[r2SCAN] antifluorite dipotassium telluride: cell volume (12 atoms) = 548.7 Å³, volume per atom = 45.72 Å³
[PBE+D4] Cs2CaH2Cl2 [P4/mmm]: cell volume (Z = 1) = 227.0 Å³
[r2SCAN] ScHf2Ge3 [Pnma]: cell volume = 442.1 Å³, number of formula units Z = 4, volume per atom = 18.42 Å³
[r2SCAN] B5PN2Sb2 [I-4m2]: cell volume = 227.9 Å³, number of atoms in the cell = 20
[B3LYP] tetragonal Cu16Zn8ThGe7S32 [P-42m]: cell volume (64 atoms) = 1295 Å³
[r2SCAN] monoclinic Ba2Cu2O3 [C2/m]: cell volume = 295.5 Å³, number of formula units Z = 2
[r2SCAN] rock-salt SrO [Fm-3m]: cell volume (8 atoms) = 138.1 Å³
[PET-OMat-S (machine-learned potential)] hexagonal WRu2 [P63/mmc]: cell volume = 87.76 Å³, number of formula units Z = 2, volume per atom = 14.63 Å³
[MACE-MPA-0 (machine-learned potential)] rhombohedral Li2MgC2O6 [R-3m]: cell volume (hexagonal axes) = 341.9 Å³, number of formula units Z = 3
[LDA] trigonal GeGaSbSe [P3m1] (remark: doubtful: it relaxed to a cell whose proportions differ from the given one's by over 8%): cell volume = 102.0 Å³, number of formula units Z = 1
[HSE06] trigonal SrBi2O6 [P-31m]: cell volume = 143.9 Å³, number of atoms in the cell = 9
[r2SCAN] Ca3Al2Ge3O12 [Ia-3d]: cell volume (160 atoms) = 1779 Å³
[PBE] cubic Cs2NbVN4 [F-43m]: cell volume = 648.6 Å³, number of formula units Z = 4
[r²SCAN+D3(BJ)] NbSn2Te2S2Se2 [Cm]: cell volume (18 atoms) = 490.5 Å³, volume per atom = 27.25 Å³
[MS1] NiSi2 [I4/mcm]: cell volume = 145.3 Å³, number of atoms in the cell = 12
[PBE0-1/3+SOC] tetragonal MgZn4O5 [I-4m2]: cell volume = 235.6 Å³, number of formula units Z = 2
[PBEsol] tetragonal V3WMn8Al2Si2 [P4/mmm]: cell volume = 184.8 Å³, number of atoms in the cell = 16
[r2SCAN] Ti3NbC4 [I4/mmm]: cell volume = 167.0 Å³, number of formula units Z = 2, volume per atom = 10.44 Å³
[MACE-MPA-0 (machine-learned potential)] cubic Ni3Si (trinickel silicide) [Pm-3m]: cell volume (Z = 1) = 43.08 Å³
[optB88-vdW] tetragonal RhSn2 [I4/mcm]: cell volume (12 atoms) = 244.0 Å³
[PET-OMat-S (machine-learned potential)] trigonal Pb2Zn2S3Se [P3m1]: cell volume = 223.0 Å³, number of formula units Z = 1
[revTPSS] wurtzite magnesium monosulfide [P63mc]: cell volume (Z = 2) = 91.64 Å³
[r2SCAN] half-Heusler zirconium nickel stannide [F-43m]: cell volume = 228.4 Å³, number of formula units Z = 4, volume per atom = 19.03 Å³
[PBEsol] hexagonal HfZrN2 [P-6m2]: cell volume = 46.32 Å³, number of formula units Z = 1